First-principles data

Pd2Na4O (space group C2/c, monoclinic) / GGA-PBEsol / resistivity at 300 K of a square wire 8 nm wide 55.6 μΩ cm